Calculated properties

Crystal	Space group	Case	Method	Third-order anharmonic force in classically sampled thermal configurations as a percent of the harmonic force	Percentage of the inverse lifetime of heat-carrying phonons due to four-phonon collisions	off-diagonal contribution to lattice thermal conductivity in percent
Mn2CoSn	Imm2	at 300 K	r²SCAN	16	5	4
monoclinic zinc metaborate	C2/c, #15	at 600 kelvin	r²SCAN	15	19	19
orthorhombic LaN₄NbSr₂	Pmn2₁, #31	at 600 kelvin	r²SCAN	20	7	10
LiGa(SeO3)2	I-42d	at 600 K	r²SCAN	22	28	37
tetragonal CoO₄Zn₂	P4₁22, #91	at 600 kelvin	r2SCAN+U	23	10	12
CeTi2O6	C2/c	at 300 K	r²SCAN	14	8	22
rhombohedral P₂Se₆Sn	R3, #146	at 600 kelvin	r2SCAN+rVV10	24	12	10
Sr3GeO5	P4/ncc	at 600 K	r²SCAN	23	23	48